Calculated properties

[DFT-r2SCAN] Nb3W2B6 (No. 65): E_hull = 4 meV per atom, cohesive energy per atom = 7.25 eV/atom, DOS(EF) = 0.34 per eV per atom, band-structure Sommerfeld coefficient γ_band = 8.9 mJ/(mol K²), D_calc = 10.34 g cm⁻³, spin-orbit-corrected formation energy per atom = -0.659 eV/atom
[DFT-PBEsol] Ti2N2O (I4/mmm): lowest zone-centre optic mode frequency (negative when imaginary) = 200.1 cm^-1, Grüneisen coefficient at a temperature of 300 K = 0.375, constant-pressure heat capacity (Cp) at 300 K = 88.80 J/(mol K), S at 298.15 K = 80.50 J/(mol K)
[DFT-r2SCAN] amorphous Fe60P25Ni15 (remark: a learned potential made the glass): phonon entropy Sph (T = 300 K) = 3.43 k_B per atom, zero-point energy = 40.0 meV per atom
[DFT-r2SCAN] ordered TiGa0.5Al0.5 (No. 123): E_hull = 8 meV per atom, cohesive energy per atom = 4.44 eV/atom, DOS(EF) = 0.69 per eV per atom, band-structure Sommerfeld coefficient γ_band = 3.26 mJ/(mol K²), D_calc = 5.09 g cm⁻³
[DFT-PBEsol] cubic strontium disilicide (SrSi2): average linear thermal expansion coefficient at 300 K = 11.14 ppm/K, Grüneisen coefficient at a temperature of 300 K = 1.295, constant-pressure heat capacity (Cp) at 300 K = 68.49 J/(mol K), S at 298.15 K = 91.86 J/(mol K)
[DFT-r2SCAN] SrIrAlSi2 (No. 119): E_hull = 76 meV per atom, cohesive energy per atom = 5.00 eV/atom, DOS(EF) = 0.28 per eV per atom, band-structure Sommerfeld coefficient γ_band = 3.30 mJ/(mol K²), D_calc = 6.70 g cm⁻³, spin-orbit-corrected formation energy per atom = -0.622 eV/atom
[DFT-r2SCAN] SrPt2ZnGa2 (P-3m1): E_hull = 27 meV per atom, cohesive energy per atom = 4.16 eV/atom, DOS(EF) = 0.39 per eV per atom, band-structure Sommerfeld coefficient γ_band = 5.46 mJ/(mol K²), D_calc = 9.70 g cm⁻³, spin-orbit-corrected formation energy per atom = -0.757 eV/atom
[PBEsol+DMFT] LaRhAsF(101) slab (No. 129), 10.9 Å thick: linear specific heat coefficient γ = 3.228 mJ/(mol K²)